Calculated properties

1. UO2(SeO3) [P21/m]: r2SCAN+rVV10 magnetic moment per formula unit 0.00 μB
2. NiCu₃O₆ [Cmmm]: DFT (PBEsol) magnetic moment per formula unit 1.27 μB
3. CoPtCu₄ [P3̄m1]: optPBE-vdW (remark: another spin order may be lower) magnetic moment per formula unit 1.47 μB
4. Tl4SnSe3 [I4/mcm]: HSE06+D3 magnetic moment per formula unit 0.00 μB
5. FePd₂ [I4/mmm]: DFT (r2SCAN) magnetic moment per formula unit 3.89 μB
6. YThP₂ [P4/mmm]: DFT (PBEsol) magnetic moment per formula unit 0.00 μB
7. VPd2Ag [Fmmm]: DFT (r2SCAN) magnetic moment per formula unit 0.00 μB
8. Sr₃NiO₄ [Pm3̄m]: DFT (PBEsol) (remark: not the ground state) magnetic moment per formula unit 1.99 μB